PbTi2O6 (space group C2/m) | G0W0@r²SCAN, with spin-orbit coupling where it matters, averaged at 300 K, over all directions | mean electron mass by G0W0: 0.70 mₑ